r2SCAN gives Hf2Sb in I4/mmm, tetragonal a cell volume (Z = 4) of 262.7 Å³ and a volume per atom of 21.89 Å³.
r2SCAN predicts that O8PbRh4 in R-3m, rhombohedral has a cell volume (hexagonal axes, 39 atoms) of 560.8 Å³.
r²SCANh predicts that BaSrAuP in F-43m has a cell volume of 457.7 Å³, a number of atoms in the cell of 16 and a volume per atom of 28.61 Å³.
r²SCAN+rVV10 predicts that Co4FeTi3 in Im-3m, cubic has a cell volume of 203.5 Å³ and a number of atoms in the cell of 16.
r²SCAN+U gives Ba3Cu2O5 in Cmcm a cell volume (40 atoms) of 676.0 Å³.
PBE gives CoGaNi2 in I4/mmm, tetragonal a cell volume (8 atoms) of 92.40 Å³ and a volume per atom of 11.55 Å³.
r2SCAN predicts that Li3PaPu2Se6 in C2/m has a cell volume of 589.4 Å³ and a number of atoms in the cell of 24.
r²SCAN+rVV10 predicts that Cu2MnTe2 in P-3m1, trigonal has a cell volume of 229.5 Å³, a number of atoms in the cell of 10 and a volume per atom of 22.95 Å³.
r2SCAN predicts that ThMnSi in P4/nmm has a cell volume (Z = 2) of 124.6 Å³.
rVV10 predicts that NbSSe3Ti in P3m1, trigonal has a cell volume (Z = 1) of 132.7 Å³.
PBE gives wurtzite InSb a cell volume (Z = 2) of 144.4 Å³ and a volume per atom of 36.09 Å³.
PBEsol gives CdIr2Nb in P4/mmm, tetragonal a cell volume (4 atoms) of 64.23 Å³ and a volume per atom of 16.06 Å³.